crystal	space group	method	result
Y2Ni5Cu5	Pmmm	r2SCAN	unit-cell volume (12 atoms) 165.1 Å³; volume per atom 13.76 Å³
SbNbO4	Cmmm	PET-OMat-S (machine-learned potential)	unit-cell volume (12 atoms) 166.9 Å³; volume per atom 13.91 Å³
CoPtNi	P3m1	PET-OMat-S (machine-learned potential)	unit-cell volume (Z = 1) 38.29 Å³
rock-salt YAs	Fm-3m	PBEsol	unit-cell volume 190.2 Å³; number of formula units Z 4
ScAu2	Fd-3m	PBEsol	unit-cell volume 453.7 Å³; number of formula units Z 8
K4LiInF8	C2/m	PET-MAD-S 1.6 (machine-learned potential)	unit-cell volume (Z = 2) 454.8 Å³
MgHgS2	R3m	PET-MAD-S 1.6 (machine-learned potential)	unit-cell volume (hexagonal axes, 12 atoms) 292.6 Å³; volume per atom 24.39 Å³
ZrSnTe4	P2/m	rVV10	unit-cell volume 198.9 Å³; number of atoms in the cell 6
HgTiO3	R3c	r2SCANh	unit-cell volume (hexagonal axes) 342.3 Å³; number of formula units Z 6
BaLaI5	P2_1/m	r2SCAN+rVV10	unit-cell volume 617.8 Å³; number of atoms in the cell 14
SrLaCu3	Cmcm	r2SCAN	unit-cell volume 484.4 Å³; number of atoms in the cell 20; volume per atom 24.22 Å³
NiAgIn2	P2_1/m	HSE06	unit-cell volume 146.6 Å³; number of formula units Z 2; volume per atom 18.32 Å³